Calculated properties

Crystal, Space group, Theory, Result
β-PdCu, -, WC, volume of the unit cell (Z = 1) 26.10 Å³
Ba1 Mg6 Zn3, #11, r2SCAN, unit cell volume (Z = 2) 462.8 Å³
Al1 Ga2 In1 S6, #146, PBE+D3(BJ), unit cell volume (hexagonal axes) 563.6 Å³; number of formula units Z 3
InAl3PAs3, Pmm2, GFN1-xTB (tight binding), unit cell volume 182.5 Å³; number of formula units Z 1; volume per atom 22.81 Å³
Al4 As2 In1 Sb3, #8, PBEsol, unit cell volume 546.8 Å³; number of formula units Z 2
Ti2MoGeSi5, C2, PBEsol, cell volume (18 atoms) 249.1 Å³; volume per atom 13.84 Å³
As3 Ca2 Cu4 Ge1, #115, r2SCAN, cell volume V (10 atoms) 174.2 Å³; volume per atom 17.42 Å³
Cl3 S1, #12, r2SCAN+D4, cell volume V 427.8 Å³; number of formula units Z 4; volume per atom 26.74 Å³
B7 Na3 O12, #2, r2SCAN, unit-cell volume 466.4 Å³; number of atoms in the cell 44
Cs1 P2 Pt2, #139, r2SCAN, cell volume V (10 atoms) 246.0 Å³; volume per atom 24.60 Å³
Al3 Fe1 Pd2, #164, r2SCAN, unit cell volume 81.78 Å³; number of atoms in the cell 6
Si5 Sn1, #156, r2SCAN, unit cell volume (6 atoms) 133.9 Å³